Simulation summary

With r2SCAN+rVV10, we obtain for K2GeSe3 (space group C2/m) a distance to the convex hull of 5 meV/atom, a cohesive energy of 3.34 eV/atom and a theoretical density of 3.46 g/cm^3. Experiment gives K2GeSe3 (triclinic, P-1) a density of 3.48 g/cm³ (directly measured density).

With r2SCAN, we obtain for orthorhombic NSiZr₂ (space group Immm, No. 71) a computed band gap of 0.00 eV.

Calculations on tetragonal Re₄RhTi₅ (space group P4/mmm, No. 123) with r2SCAN yield a mean atomic volume of 14.9 A^3/atom.

Calculations on Mn_Cu in orthorhombic CuKS (space group Pnma, No. 62) with r2SCAN+rVV10 with HSE06 band edges yield an E_ZPL (electron capture, initial charge +1) of 1.73 eV, an E_rel (e⁻ capture at q = +1) of 0.30 eV, an average vibrational quantum for electron capture by a centre of charge +1 of 20 meV and an emission peak energy for radiative electron capture in charge state +1 of 1.43 eV.

With r2SCAN, we obtain for GeS (space group P212121) a dimensionless Fröhlich coupling strength for electrons of 0.835, an e⁻ polaron binding energy of 25 meV, a Frohlich coupling strength for holes of 1.08, a hole polaron binding energy of 33 meV, a h⁺ polaron eff. mass of 1.1 m_0 and a mean energy of the longitudinal polar phonons of 30 meV.

With r2SCAN+rVV10, we obtain for the niobium nitride (100) [Fm-3m]/Bi₂Te₂S (0001) [R-3m] interface a minimum distance across the interface d_min of 3.09 Å.

Calculations on a Mg₂PN₃ (100) [Cmc2₁]/lead zirconate (011) [Pbam] heterostructure with r2SCAN+rVV10 with HSE06 band edges yield a valence band lineup (film measured from the substrate) of 0.327 eV and a conduction band lineup (film measured from the substrate) of 1.94 eV.

Calculations on hole carriers in monoclinic Li₂NbO₃ (space group C2/m, No. 12) with r2SCAN + SOC (remark: The undoped crystal's own electrons and holes change the coefficient by 10 μV/K or more up to 10¹⁸ per cm³ at 600 K and up to 10¹⁹ at 900 K, and the second set's often at heavier doping and lower temperature too. Those values hang on the gap, and on giving electrons and holes the same relaxation time. r2SCAN usually makes a gap too narrow. HSE06 gives these bands a gap of 1.64 eV) yield a peak relaxation-time-normalized power factor at room temperature of 8.8 ×10¹⁰ W/(m K² s), a peak relaxation-time-normalized power factor at 600 K of 22 ×10¹⁰ W/(m K² s) and a peak relaxation-time-normalized power factor at 900 K of 29 ×10¹⁰ W/(m K² s).

Calculations on orthorhombic NdO₆Ta₂ (space group Pmma, No. 51) with r2SCAN yield a transparency bandwidth above the lowest plasmon energy of 0.00 eV, a spectral bandwidth of optical hyperbolicity of 0.39 eV, a chroma √(a*² + b*²) of 22, a lightness L* of 28, an a* (CIE 1976 L*a*b*) of 21 and a b* component in CIE L*a*b* color space of -8.

Calculations on monoclinic CdHg₃Mg₄S₂Se₆ (space group Cm, No. 8) (uniaxially strained by +1% along [010]) with GW (G0W0@r2SCAN) yield a computed band gap of 1.07 eV.

With r2SCAN, we obtain for monoclinic ordered GeS₀.₅Se₁.₅ (space group C2/m, No. 12) (remark: doubtful: it includes the strain energy of another functional's geometry) a formation energy per atom of -0.18 eV/atom.

With r2SCAN+rVV10, we obtain for Li3AgBr4 (space group Pmn21) a CBM effective mass of 0.41 m_0.